First-principles data

r2SCAN predicts that AgBi2RuO8 (Cmmm) has a bulk elastic modulus of 147 GPa.